compound; space group; functional; result
ScZr₄Ge₃; I4/mcm, #140; r2SCAN meta-GGA; "unit cell volume (Z = 4) 625.9 Å³; volume per atom 19.56 Å³"
CaLaFe2O6; Pmn21; r2SCAN meta-GGA; unit cell volume (20 atoms) 227.0 Å³